stannite Cu2HgSnSe4 (space group I-42m)
functional: AM05
volume of the unit cell (16 atoms): 401.3 Å³
volume per atom: 25.08 Å³

trigonal MnFeNi (space group P3m1, no. 156)
functional: MEAM (force field)
conventional cell volume (Z = 1): 35.24 Å³

CaTiF6 (space group Fm-3m)
functional: DFT-LDA
volume of the unit cell: 535.2 Å³
number of atoms in the cell: 32
volume per atom: 16.72 Å³

HfCuAl (space group P-62m)
functional: r²SCAN
conventional cell volume: 144.5 Å³
number of formula units Z: 3

tetragonal CaMg3La2 (space group P4/mmm, no. 123)
functional: GGA-PBEsol
unit cell volume: 180.1 Å³
number of formula units Z: 1

tetragonal PuMnH8 (space group P4/nnc, no. 126)
functional: r²SCAN
unit cell volume: 141.4 Å³
number of atoms in the cell: 20

orthorhombic FeCo4Pd4Pt (space group Pmm2, no. 25)
functional: EAM (force field)
volume of the conventional unit cell (Z = 1): 131.1 Å³

hexagonal Sc2SnN (space group P63/mmc, no. 194)
functional: r²SCAN
unit cell volume: 135.5 Å³
number of atoms in the cell: 8